DFT results

Ni₅Cu₂Al₇ in #65 | DFT-PBEsol | cell volume V 336.2 Å³ | number of formula units Z 2
rutile tungsten dioxide in #136 | LAK | volume of the unit cell (Z = 2) 67.45 Å³ | volume per atom 11.24 Å³